Computed values

r²SCAN+DMFT at 600 K with J = 0.35 eV and a fixed double counting, paramagnetic, with an assumed rate for phonons predicts that Heusler Co2MnGa (Fm-3m) (j: 0.35, double counting: fixed, bands: r2scan, kelvin: 600) has a DMFT resistivity in the paramagnetic state at 600 K of 121 μΩ cm and a S(600 K) from paramagnetic DMFT of -21 uV/K.